Simulation summary

r²SCAN+U predicts that Ti4Cr3Li11O18 (C2/m) has a ΔHf of -2.72 eV atom⁻¹.
r²SCAN+rVV10 with HSE06 band edges gives interstitial O in alpha-SnO (P4/nmm) (in the growth that favours it most) (remark: further charges may be stable) a defect formation energy with EF halfway between the VBM and CBM of 1.17 eV.